Calculated properties

Ca$_4$PtN (C2/c); r2SCAN meta-GGA; ρ × λ (worst axis) 79.2 ×10⁻¹⁶ Ω m²
SrPd$_4$Ag$_8$ (I4/mmm); r2SCAN meta-GGA; ρ × λ (worst axis) 16.0 ×10⁻¹⁶ Ω m²
La$_2$Cu$_7$Al (P$\bar{4}$m2); r2SCAN meta-GGA; ρ × λ (worst axis) 28.0 ×10⁻¹⁶ Ω m²
CaLaY2 (R-3m); r2SCAN meta-GGA; ρ × λ (worst axis) 19.9 ×10⁻¹⁶ Ω m²; current spin polarisation P -14 %
Rb2AgCuCl6 (I4/mmm); r2SCAN+U+rVV10; ρ × λ (worst axis) 97.0 ×10⁻¹⁶ Ω m²
Ba$_2$Sn$_2$Bi (Cmmm); r2SCAN+rVV10; ρ × λ (worst axis) 49.7 ×10⁻¹⁶ Ω m²
Mg$_4$PdPt$_5$ (Pmmm); r2SCAN meta-GGA; ρ × λ (worst axis) 20.3 ×10⁻¹⁶ Ω m²
CoTa$_2$S$_5$ (Cmcm); r2SCAN+rVV10; ρ × λ (worst axis) 519 ×10⁻¹⁶ Ω m²